Simulation summary

Formula & Symmetry & System & Method & Remark & Result \\
\hline
Ba2TiOF6 & Cc & F vacancy, site 4a at 0.32 0.46 0.05 & r²SCAN with HSE06 band edges & further charges may be stable; Its formation energy is below zero at every Fermi level, so either the crystal takes up this defect in bulk, or a competing phase that would limit it isn't listed & zero-phonon line for hole capture in charge state 0 4.20 eV; reorganisation energy λ for hole capture by a centre of charge 0 1.30 eV; mean energy of the phonons coupled to hole capture by a centre of charge 0 70 meV; lower bound on the HR factor for hole capture at charge 0 18.5; classical barrier for nonradiative hole capture in charge state 0 1.61 eV; peak emission energy E$_{em}$ for hole capture at charge 0 (if radiative) 2.90 eV \\
alpha-CuGaO$_{2}$ & - & gallium-on-copper antisite defect & r²SCAN with HSE06 band edges & further charges may be stable & zero-phonon line for hole capture in charge state 0 1.31 eV; reorganisation energy λ for hole capture by a centre of charge 0 0.33 eV; mean energy of the phonons coupled to hole capture by a centre of charge 0 59 meV; lower bound on the HR factor for hole capture at charge 0 5.5; classical barrier for nonradiative hole capture in charge state 0 0.74 eV; peak emission energy E$_{em}$ for hole capture at charge 0 (if radiative) 0.98 eV \\
rhombohedral AlF$_{3}$ & - & iron in an interstitial position & HSE06 & - & zero-phonon line for hole capture in charge state +1 6.20 eV; reorganisation energy λ for hole capture by a centre of charge +1 1.45 eV; mean energy of the phonons coupled to hole capture by a centre of charge +1 69 meV; lower bound on the HR factor for hole capture at charge +1 21.0; classical barrier for nonradiative hole capture in charge state +1 3.88 eV; peak emission energy E$_{em}$ for hole capture at charge +1 (if radiative) 4.74 eV \\
La$_{3}$YO$_{6}$ & R$\bar{3}$, No. 148 & yttrium vacancy, Wyckoff position 3a (0, 0, 0) & r²SCAN with HSE06 band edges & further charges may be stable & zero-phonon transition energy for electron capture by the q = 0 defect 3.77 eV; reorganization energy for electron capture by the q = 0 defect 1.23 eV; average phonon energy for electron capture in charge state 0 78 meV; classical ΔE$_{b}$ for nonradiative electron capture at charge 0 1.30 eV; free-to-bound emission peak (radiative electron capture, initial q = 0) 2.54 eV; 300 K emission peak width (FWHM) for capture of a CBM electron by the 0 charge state 0.77 eV \\